Simulation summary

Compound & Symmetry & Method & Unit-cell volume (Z = 4) [Å³] \\
\hline
ScSbS₃ & Pnma & r2SCAN+rVV10 & 430.0 \\